[DFT-PBEsol] ScAuC (P63mc): volume of the conventional unit cell = 86.39 Å³, number of formula units Z = 2
[DFT-r2SCAN] Sn₄InMg (P2₁/c, No. 14): unit cell volume (Z = 2) = 318.0 Å³, volume per atom = 26.50 Å³
[DFT-r2SCAN] HfBa₂SiO₆ (Fm-3m, No. 225): unit-cell volume = 496.8 Å³, number of formula units Z = 4, volume per atom = 12.42 Å³
[BLYP] GaIn₂Sc₂N₅ (R3m, No. 160): cell volume V (hexagonal axes) = 370.8 Å³, number of atoms in the cell = 30, volume per atom = 12.36 Å³
[PET-OMAD-S (machine-learned potential)] AlNb₂ZrC₂ (P6₃/mmc, No. 194): cell volume V (Z = 2) = 166.4 Å³
[DFT-r2SCAN] V₅C₂ (P-1, No. 2): volume of the unit cell (14 atoms) = 157.8 Å³
[DFT-PBEsol] InSc₃N₄ (C2/m, No. 12): unit-cell volume = 369.6 Å³, number of formula units Z = 4
[r²SCAN+D4] PtTe₅ (P-3m1, No. 164): cell volume (6 atoms) = 173.9 Å³, volume per atom = 28.99 Å³
[PET-MAD-S 1.6 (machine-learned potential)] SnRaLi₂Se₄ (I-42m, No. 121): unit cell volume (Z = 2) = 461.2 Å³
[DFT-PBEsol] BaCaBiTaO6 (Cm): unit cell volume = 292.7 Å³, number of formula units Z = 2
[DFT-r2SCAN] Fe2NiGa (P4/nmm): cell volume = 93.76 Å³, number of atoms in the cell = 8
[r²SCAN+U] α-Co2P2O7 (P21/c): conventional cell volume = 487.1 Å³, number of atoms in the cell = 44
[DFT-PBEsol] CuPd₂Sc₃ (P-3m1, No. 164): unit-cell volume (Z = 2) = 206.0 Å³
[vdW-DF-cx] Zn₃P₂S₈ (P-4n2, No. 118): unit-cell volume = 540.3 Å³, number of formula units Z = 2, volume per atom = 20.78 Å³
[DFT-HSE06] ZnCa₂AsN (P2₁/m, No. 11): unit cell volume = 197.6 Å³, number of atoms in the cell = 10, volume per atom = 19.76 Å³
[SevenNet-0 (machine-learned potential)] rock-salt ScS (Fm-3m): unit cell volume (Z = 4) = 142.5 Å³
[DFT (LDA)] zinc-blende GaSb: unit cell volume (Z = 4) = 221.3 Å³
[DFT-r2SCAN] InLa₂Si₂ (Pbam, No. 55): unit-cell volume (Z = 4) = 512.8 Å³
[r²SCAN+D3(BJ)-ATM] SrHI (P4/nmm): cell volume V (Z = 2) = 157.7 Å³
[r²SCAN+rVV10] InAuNi₂Sb (P3m1, No. 156): volume of the unit cell (Z = 1) = 83.75 Å³, volume per atom = 16.75 Å³
[rigid-ion Morse (force field)] ZnMg₅O₆ (Amm2, No. 38): unit cell volume (Z = 2) = 268.9 Å³
[DFT-PBE] Cr2(SO4)3 (R-3): conventional cell volume (hexagonal axes) = 1313 Å³, number of atoms in the cell = 102, volume per atom = 12.87 Å³
[DFT-HSE06] SnNa₂O₃ (C2/m, No. 12): unit cell volume = 289.4 Å³, number of formula units Z = 4
[DFT-PBE] body-centered cubic Mo: cell volume = 31.75 Å³, number of atoms in the cell = 2